Computed values

Sn (Cmcm) was studied in DFT (PBEsol), where its unit cell volume (4 atoms) equals 108.0 Å³ and its volume per atom equals 26.99 Å³.
Sr2AgMg (P21/m) was studied in vdW-DF-cx, where its unit cell volume (Z = 2) equals 269.0 Å³ and its volume per atom equals 33.63 Å³.
Mg2 Ta1 Ti1 (P4/mmm) was studied in r²SCAN+rVV10, where its unit cell volume (4 atoms) equals 75.99 Å³.
Ag3 Hf1 Na1 Te4 (P-43m) was studied in r2SCAN meta-GGA, where its unit cell volume (9 atoms) equals 292.8 Å³ and its volume per atom equals 32.53 Å³.